Computed values

crystal  space group  functional  result
MgNi2  Fd-3m  DFT (r2SCAN)  conventional cell volume 305.8 Å³; number of formula units Z 8
half-Heusler YPdBi  F-43m  DFT (r2SCAN)  volume of the unit cell 299.0 Å³; number of atoms in the cell 12